Task: estimate the DFT (r2SCAN) result for monoclinic Mg(BF₄)I in C2/c.
Answer: volume of the conventional unit cell (28 atoms) 475.7 Å³

Task: estimate the DFT (r2SCAN) result for CsCl-type MgPd in Pm-3m.
Answer: volume of the unit cell (Z = 1) 31.40 Å³